DFT results

## Ti2Mn3Fe [R-3m]
r2SCAN meta-GGA results
DOS at the Fermi level: 0.46 per eV per atom

## Sr3La2PuTe6 [C2/m]
r²SCAN+rVV10 results
Sr 4d PDOS at EF (states/eV/Sr atom): 0.30
La 5d PDOS at EF (states/eV/La atom): 1.12
La 4f PDOS at EF (states/eV/La atom): 0.15
Pu 6d PDOS at EF (states/eV/Pu atom): 0.39
Pu 5f PDOS at EF (states/eV/Pu atom): 1.24
Te 5s PDOS at EF (states/eV/Te atom): 0.003

## Na2CeBr6 [R-3]
r²SCAN+rVV10 results
bulk modulus B0: 13 GPa

## La3MgAlS7 [P6_3]
r2SCAN meta-GGA results
dimensionless Fröhlich coupling strength for electrons: 2.15
electron polaron binding energy: 76 meV
electron-polaron mass m_pol: 1.4 m_e
αh: 2.11
polaron binding energy Ep (holes): 74 meV
hole effective mass including the polaron correction: 1.6 m_e

## Li5ReO6 [C2/m], S replacing O, Wyckoff position 4i (0.27, 0, 0.73)
r²SCAN with HSE06 band edges results
remark: further charges may be stable
emission linewidth at 300 K for hole capture by the 0 charge state: 0.64 eV

## cobalt(II) sulfide (CoS) [P4/m]
r2SCAN meta-GGA results
Curie–Weiss temperature: -930 K
measured: CoS (P63/mmc): Curie-Weiss temperature = -632 K

## BaCdTl3 [I4mm], (112) surface plane
RPBE results
remark: relaxed again to a volume 12% larger than its try's
energy of hydrogen adsorption with the revised Perdew–Burke–Ernzerhof (RPBE) functional: 0.20 eV

## CuGa(S1−xSex)2 (x = 0.375) [I-42d], substitutionally disordered alloy
r2SCAN meta-GGA results
E_f: -0.7 eV/atom